Computed values

| Compound | Symmetry | Theory | Heat capacity at constant pressure at 300 K by r2SCAN [J/(mol K)] |
|---|---|---|---|
| CuAu-ordered CuInS2 | P-4m2 | r²SCAN, quasi-harmonic to first order, at constant pressure, with the electrons' part, if any | 92.4 |
| RhAs2 | P21/c | r²SCAN, quasi-harmonic to first order, at constant pressure, with the electrons' part, if any | 69.6 |